Calculated properties

WNbO4 [P21/c] | DFT (PBE) | volume of the conventional unit cell: 139.7 Å³ | number of atoms in the cell: 12